Calculated properties

DFT-r2SCAN gives bct Sn in I4/mmm a cell volume (2 atoms) of 54.32 Å³ and a volume per atom of 27.16 Å³.
SevenNet-l3i5 (machine-learned potential) predicts that eta-Cu2In in P63/mmc has a unit cell volume of 92.59 Å³ and a number of formula units Z of 2.